Calculated properties

Formula & Symmetry & System & Functional & Calculated band gap [eV] \\
\hline
Cu2HgPbS3Se & P1 & P1 order with 67% unlike pairs & DFT (PBEsol) & 0.0 \\